Task: estimate the r2SCAN+SOC result for Fe₅As (iron arsenide) (space group Cmmm).
Answer: orbital moment μ_L of As for spins parallel to the c axis 0.004 μB

Task: estimate the r2SCAN meta-GGA result for Ta4WIr5 (space group P4/mmm).
Answer: absorption cross section per unit volume of a small sphere in water from 400 to 700 nm 8.3 μm²/μm³ and absorption cross section per unit volume of a small sphere in water from 700 to 1350 nm 8.0 μm²/μm³

Task: estimate the r2SCAN meta-GGA result for the Ti-Ta-Mn compound TiTaMn₄ (space group F4̄3m).
Answer: largest sphere-integrated spin magnetic moment 2.23 μB and energy difference E_non-AM − E_AM between the most stable non-altermagnetic and altermagnetic orders -17 meV per magnetic atom

Q: What does r2SCAN meta-GGA give for ScAgSi (scandium silver silicide) (space group P2₁/m)?
A: The ΔH_f is -0.56 eV/atom.

Task: estimate the r2SCAN meta-GGA result for the (110) surface of Pt3Si (space group Pnma).
Answer: E_vac − E_F 5.36 eV

Q: What does r2SCAN+rVV10 give for BaSiSe3 (space group P21/c)?
A: The energy above hull (E_hull) is 88 meV per atom, the cohesive energy of the solid is 4.30 eV/atom and the crystal density is 4.00 g/cc.

Q: What does r2SCAN+U give for nickel ultraphosphate (space group P1̄)?
A: The electron effective mass is 12.00 m₀.

Q: What does r2SCAN+rVV10 give for a-Ta₀.₅₉Bi₀.₄₁O₂.₀₉ (remark: a learned potential made the glass)?
A: The harmonic heat capacity at 500 K is 0.306 J g⁻¹ K⁻¹ and the harmonic heat capacity at 600 K is 0.316 J g⁻¹ K⁻¹.

Task: estimate the r2SCAN meta-GGA result for Nb8W2Mo (space group C2/m).
Answer: volume per atom 17.3 Å³ per atom

Task: estimate the HSE06 hybrid DFT result for elpasolite cesium lithium lanthanum chloride (space group Fm3̄m).
Answer: calculated min. direct gap 6.32 eV and calculated E_g (with SOC) 6.24 eV

Task: estimate the r2SCAN+U result for NaYCoWO₆ (space group P2₁).
Answer: largest atom-resolved magnetic moment 2.61 μB, saturation magnetization 0.00 T and energy change from FM to the most stable non-FM ordering -3 meV per magnetic atom

Task: estimate the DFT (PBEsol) result for the Li-V-Co-Al compound LiVCoAl (space group F4̄3m).
Answer: volume per atom 11.6 Å³ per atom